First-principles data

When rhombohedral OScSi (R-3m) is calculated with DFT (PBEsol), the unit cell volume (hexagonal axes) is 259.2 Å³, the number of formula units Z is 6 and the volume per atom is 14.40 Å³.

When InCrO3 (Pnma) is calculated with PET-OMat-S (machine-learned potential) (remark: not the ground state), the unit cell volume is 220.9 Å³, the number of atoms in the cell is 20 and the volume per atom is 11.05 Å³.

We ran DFT (r2SCAN) on RbNa3GeO3 (P21) and found that its unit cell volume (Z = 2) is 313.8 Å³.

When tetragonal GeHfO4 (I41/a) is calculated with PET-OMAD-S+D3(BJ) (machine-learned potential), the unit cell volume (Z = 4) is 242.0 Å³.

When cubic NNi3Pt (Pm-3m) is calculated with DFT (r2SCAN), the unit cell volume is 53.65 Å³, the number of formula units Z is 1 and the volume per atom is 10.73 Å³.

We ran rigid-ion Morse (force field) on rhombohedral MgO2Zn (R-3m) and found that its unit cell volume (hexagonal axes) is 111.4 Å³ and its number of formula units Z is 3.

We ran r²SCAN+rVV10 on C3H4N2O2 (C2/c) and found that its unit cell volume is 741.8 Å³, its number of atoms in the cell is 88 and its volume per atom is 8.430 Å³.

We ran DFT (PBE) on Cd2SeTe (P-4m2) and found that its unit cell volume (4 atoms) is 132.1 Å³.

When rhombohedral HHfLuO3 (R3m) is calculated with DFT (r2SCAN), the unit cell volume (hexagonal axes, Z = 3) is 198.9 Å³ and the volume per atom is 11.05 Å³.

We ran PET-OMAD-S (machine-learned potential) on NbTa5C6 (P-3m1) and found that its unit cell volume (12 atoms) is 131.5 Å³.

We ran DFT (r2SCAN) on cubic TiVZn6 (Fm-3m) and found that its unit cell volume is 457.3 Å³, its number of atoms in the cell is 32 and its volume per atom is 14.29 Å³.

When Gd3Pb7 (Cmmm) is calculated with DFT (r2SCAN), the unit cell volume is 576.9 Å³ and the number of atoms in the cell is 20.